DFT results

According to r2SCAN meta-GGA, HfRhSi (Pnma) has a magnetic moment per formula unit of 0.00 μB.
According to r2SCAN meta-GGA, tetragonal Ti₈Ta (I4/mmm, tetragonal) has a magnetic moment per formula unit of 0.00 μB.